| Crystal | Symmetry | Theory | Total spin moment per formula unit [μB] |
|---|---|---|---|
| Ca2P2Se6 | R-3, No. 148 | r2SCAN+rVV10 | 0.00 |